According to HSE06, tetragonal Ti-Mo-Ru compound Ti2Mo2Ru [I4/mmm, No. 139] has a lowest optical-branch frequency at the BZ center (negative for an imaginary mode) of 132.8 1/cm.